Computed values

formula  space group  functional  result
ZnGa8Al5  I-4  r²SCAN  unit cell volume (Z = 2) 509.6 Å³
gamma-lithium phosphate  -  r²SCAN  unit cell volume (32 atoms) 312.0 Å³
Li2BeSi  Imm2  PBEsol  unit cell volume (8 atoms) 94.24 Å³
ZrNbCo  Fmmm  r²SCAN  unit cell volume 398.6 Å³; number of atoms in the cell 24; volume per atom 16.61 Å³